We ran AM05 on CdGaSiN3 (No. 9) (remark: doubtful: it includes the strain energy of another functional's geometry) and found that its formation energy is -0.70 eV per atom.
When Rh2AgZn9 (No. 123) is calculated with r2SCAN, the plasma frequency is 5.90 eV, the rms Fermi velocity is 8.19 ×10⁵ m/s, the resistivity times mean free path is 12.1 ×10⁻¹⁶ Ω m², the lowest plasma frequency is 4.42 eV, the highest plasma frequency is 6.52 eV and the resistivity times mean free path along best axis is 10.0 ×10⁻¹⁶ Ω m².
When MgSc2Co (No. 123) is calculated with WC, the formation energy is -0.24 eV per atom.
When Zr2IrAu (No. 38) is calculated with r2SCAN, the elastic constant (C44) is 25.1 GPa, the elastic constant (C55) is 84.6 GPa and the elastic constant (C66) is 94.2 GPa.
We ran r2SCAN+rVV10 on Nb2MoSe6 (No. 12) and found that its unscreened plasma energy of free electrons is 1.68 eV, its least unscreened plasma energy over polarisations is 0.97 eV, its lowest plasmon is 20.90 eV, its sunlight absorbed by an opaque piece is 62 %, its daylight through a 10 nm film is 35 % and its width of hyperbolic range is 0.00 eV.
When NaPbVCl6 (No. 149) is calculated with r2SCAN+U+rVV10, the nearest neighbours (V–Cl) is 2.40 Å, the nearest neighbours (Na–Cl) is 2.70 Å and the nearest neighbours (Pb–Cl) is 2.89 Å.
We ran r2SCAN+rVV10 on CdZnTe2 (No. 122) and found that its hole mass (in the ab plane) is 0.54 m_e and its hole mass (along c) is 0.53 m_e.
When the point defect Ga_Sc in Sc3GaO6 (No. 148) is calculated with r2SCAN with HSE06 band edges (remark: further charges may be stable), the unpaired electrons (charge +2) is 0.00, the unpaired electrons (charge +1) is 1 and the unpaired electrons (charge 0) is 0.00.
We ran r2SCAN on LaCo4P12 (No. 204) and found that its colour CIELAB (L*) is 73, its colour CIELAB (a*) is -1, its colour CIELAB (b*) is -6 and its colour CIELAB (C*) is 6.
We ran r2SCAN+rVV10 on CdMoTe2 (No. 12) and found that its net magnetic moment is 0.00 μB per atom.
When CaMgIn6 (No. 187) is calculated with r2SCAN, the elastic constant (C11) is 54.1 GPa, the elastic constant (C12) is 40.3 GPa, the elastic constant (C13) is 36.0 GPa, the elastic constant (C33) is 49.4 GPa and the elastic constant (C44) is 5.8 GPa.
We ran r2SCAN on Ba3Pa2As2O5 (I4/mmm) and found that its electron mass (in the ab plane) is 11 m_e.
We ran r2SCAN on Ba4SrAl5Ge (No. 187) and found that its states at the Fermi level per eV per atom of its element (Ba 5d) is 0.21, its states at the Fermi level per eV per atom of its element (Sr 4d) is 0.15, its states at the Fermi level per eV per atom of its element (Al 3p) is 0.22, its states at the Fermi level per eV per atom of its element (Ge 4s) is 0.004 and its states at the Fermi level per eV per atom of its element (Ge 4p) is 0.38.
We ran r2SCAN+rVV10 on simple cubic Po(110) with a monoclinic MoTe2(001) overlayer and found that its work of separation is 0.36 J/m², its shortest distance across is 3.12 Å and its contact potential is 0.20 eV.
We ran r2SCAN on Th2ZrB6C3 (P6/mmm) and found that its states at the Fermi level is 0.26 per eV per atom.
We ran DD-RSH-CAM on the point defect C_O in Sn2O3 (tin sesquioxide) (No. 148) and found that its transition level above valence band (-1/-2) is 1.96 eV and its transition level below conduction band (-1/-2) is 1.93 eV.